Calculated properties

At the SevenNet-l3i5+D3(BJ) (machine-learned potential) level, MgThI2Br4 (C2/m, no. 12) shows a highest zone-centre vibration of the computed cell of 254.0 cm⁻¹ and an energy of mixing from MgThI6 and MgThBr6 in the P-31m structure of 7.138 meV/atom. According to PET-OMat-S (machine-learned potential), Cs2ThI4Br2 (I4/mmm, no. 139) has a highest zone-centre vibration of the computed cell of 188.0 cm⁻¹. According to SevenNet-l3i5+D3(BJ) (machine-learned potential), LaAlTaNbO8 (P2, no. 3) has a highest zone-centre vibration of the computed cell of 797.5 cm⁻¹. At the r2SCAN meta-GGA level, ordered InAs0.25P0.25Sb0.5 (I-4, no. 82) shows a highest zone-centre vibration of the computed cell of 299.6 cm⁻¹ and an energy of mixing from In2AsSb and In2PSb in the I-42d structure of 0.746 meV/atom. At the r2SCAN meta-GGA level, AlTe (I4/mcm, no. 140) shows a highest zone-centre vibration of the computed cell of 343.4 cm⁻¹. According to PET-OMat-S (machine-learned potential), Si6Ge5C (P31m) has a highest zone-centre vibration of the computed cell of 652.5 cm⁻¹ and an energy of mixing from SiC and SiGe in the P63mc structure of 108.7 meV/atom. At the DFT (PBEsol) level, NaBeSb (P63/mmc, no. 194) shows a highest zone-centre vibration of the computed cell of 531.0 cm⁻¹. According to PET-OMAD-S (machine-learned potential), MoAsP (Pmn21, no. 31) has a highest zone-centre vibration of the computed cell of 435.4 cm⁻¹ and an energy of mixing from MoAs2 and MoP2 in the P-6m2 structure of -1.096 meV/atom. At the r2SCAN meta-GGA level, Y2TaVO8 (I-4m2, no. 119) shows a highest zone-centre vibration of the computed cell of 938.5 cm⁻¹ and an energy of mixing from YVO4 and YTaO4 in the I41/amd structure of 1.486 meV/atom. According to HSE06 hybrid DFT, MgCdZn3SSe4 (Cm) has a highest zone-centre vibration of the computed cell of 314.4 cm⁻¹ and an energy of mixing from Mg2Zn3SSe4 and Cd2Zn3SSe4 in the Cm structure of 5.606 meV/atom. At the PET-MAD-S 1.6 (machine-learned potential) level, ordered Si4Sn2.5Ge0.5C (I-42m, no. 121) shows a highest zone-centre vibration of the computed cell of 462.6 cm⁻¹. According to MACE-MPA-0 (machine-learned potential), BaCu2InSe3S (Cm) has a highest zone-centre vibration of the computed cell of 287.1 cm⁻¹ and an energy of mixing from BaCu2InS4 and BaCu2InSe4 in the I-42m structure of -1.772 meV/atom. According to r2SCAN meta-GGA, Zr3Mn3Co3Si2Ge (Imm2, no. 44) has a highest zone-centre vibration of the computed cell of 340.2 cm⁻¹ and an energy of mixing from ZrMnCoGe and ZrMnCoSi in the F-43m structure of -0.105 meV/atom. According to MACE-MPA-0 (machine-learned potential), Be4S3O (Amm2, no. 38) has a highest zone-centre vibration of the computed cell of 641.5 cm⁻¹. According to HSE06 hybrid DFT, Co2NiSi3P6 (C2, no. 5) has a highest zone-centre vibration of the computed cell of 570.4 cm⁻¹ and an energy of mixing from NiSiP2 and CoSiP2 in the P-4m2 structure of -19.28 meV/atom. At the DFT (PBEsol) level, Na2SnCl6 (P-31m) shows a highest zone-centre vibration of the computed cell of 295.1 cm⁻¹. According to r2SCAN meta-GGA, CuAlSO (P2/m, no. 10) has a highest zone-centre vibration of the computed cell of 701.0 cm⁻¹. At the DFT (PBEsol) level, Li2MnSnSe4 (I-4) (+1.5% biaxial strain in the (001) plane) shows a highest zone-centre vibration of the computed cell of 346.3 cm⁻¹, a largest spin moment on one atom of 4.141 μB, an energy relative to the unstrained cell of 0.912 meV/atom and a mean in-plane stress, positive in tension of 0.385 GPa. According to SevenNet-l3i5 (machine-learned potential), BaO4IBr (Aea2, no. 41) has a highest zone-centre vibration of the computed cell of 716.1 cm⁻¹. At the HSE06 hybrid DFT level, ordered Cu2ZnSiSe2.5S1.5 (P1, no. 1) shows a highest zone-centre vibration of the computed cell of 497.0 cm⁻¹ and an energy of mixing from Cu2ZnSiS4 and Cu2ZnSiSe4 in the Pmn21 structure of 1.754 meV/atom. According to r2SCAN+D3(BJ), ordered NI0.5Br0.5Cl (P-1, no. 2) (remark: doubtful: the cell may not be fully relaxed) has a highest zone-centre vibration of the computed cell of 2402 cm⁻¹. At the r2SCAN meta-GGA level, NaCaAs (F-43m) shows a highest zone-centre vibration of the computed cell of 245.8 cm⁻¹. According to r2SCAN+D3(BJ), Cu3AuF8 (C2/m, no. 12) (remark: not the ground state) has a highest zone-centre vibration of the computed cell of 545.6 cm⁻¹, a largest spin moment on one atom of 0.781 μB and an energy of mixing from AuF2 and CuF2 in the Cmce structure of 7.136 meV/atom.